amorphous hafnium-silicon-nitrogen-oxygen (18.2 at.% Hf, 18.2 at.% Si, 18.2 at.% N and 45.5 at.% O), Br<sub>O</sub>, mean of the individual site values by DFT-r2SCAN (remark: the same calculation in HSE06 failed its lab check in oxides; a learned potential made the glass) → ε(+1/0) − E<sub>v</sub> 2.55 eV, ε(0/-1) − E<sub>v</sub> 2.69 eV, ε(+1/-1) − E<sub>v</sub> 2.62 eV
Cu<sub>2</sub>O (copper(I) oxide) (space group Pn-3m, No. 224), Cl<sub>O</sub>-Zn<sub>Cu</sub> pair by DFT-HSE06 (remark: Cl_O–Zn_Cu(+2) is lower with its parts further apart) → ε(+2/+1) − E<sub>v</sub> 0.23 eV, E<sub>c</sub> − ε(+2/+1) 1.80 eV
Y<sub>2</sub>Mo<sub>3</sub>O<sub>12</sub> (yttrium molybdate) (space group P-42<sub>1</sub>m, No. 113), F<sub>O</sub>, on the 8f position with (x, y, z) = (0.04, 0.81, 0.1) by r2SCAN with HSE06 band edges → ε(+1/0) − E<sub>v</sub> 4.20 eV, E<sub>c</sub> − ε(+1/0) 0.82 eV
cubic Y2O3 (space group Ia-3), Al on Y's site next to Ca on Y's site by PBE0 → ε(0/-1) − E<sub>v</sub> 1.65 eV
orthorhombic BiSbSe<sub>3</sub> (space group Pnma, No. 62), Se<sub>Sb</sub> by DD-RSH-CAM → ε(+1/0) − E<sub>v</sub> 0.74 eV, E<sub>c</sub> − ε(+1/0) 0.54 eV, ε(0/-1) − E<sub>v</sub> 0.94 eV, E<sub>c</sub> − ε(0/-1) 0.34 eV
ordered Hf<sub>0.5</sub>Zr<sub>0.5</sub>O<sub>2</sub> (space group Pc, No. 7), Mg<sub>Hf</sub>-Va<sub>O</sub> pair, chemically ordered alloy by DFT-HSE06 (remark: the host may rearrange around Mg_Hf–v_O(+2); a lower state of Mg_Hf–v_O(+2) may be missing) → ε(+2/0) − E<sub>v</sub> 1.02 eV, E<sub>c</sub> − ε(+2/0) 4.57 eV
zinc blende gallium(III) arsenide, N<sub>As</sub>-Si<sub>Ga</sub> pair by DFT-r2SCAN → ε(+1/-1) − E<sub>v</sub> 0.93 eV
Rb<sub>2</sub>Mg<sub>5</sub>As<sub>4</sub> (space group Cmcm, No. 63), Va<sub>As</sub>, on the 8f position with (x, y, z) = (0, 0.27, 0.1) by DFT-HSE06 → ε(+3/+2) − E<sub>v</sub> 0.01 eV, E<sub>c</sub> − ε(+3/+2) 2.09 eV, ε(+2/+1) − E<sub>v</sub> 0.40 eV, E<sub>c</sub> − ε(+2/+1) 1.70 eV, ε(+1/0) − E<sub>v</sub> 1.81 eV, E<sub>c</sub> − ε(+1/0) 0.29 eV